Calculated properties

| Compound | Space group | Theory | Longitudinal wave speed c$_{L}$ in a polycrystal [km s⁻¹] | Transverse acoustic velocity v$_{T}$ in polycrystalline form [km s⁻¹] | Debye temperature from elastic wave velocities [K] |
|---|---|---|---|---|---|
| ScNi4Ag | F-43m | PET-OMat-S (machine-learned potential) | 5.540 | 3.028 | 424.9 |
| TaZrAl4 | F-43m | PET-OMAD-S (machine-learned potential) | 6.158 | 3.771 | 489.1 |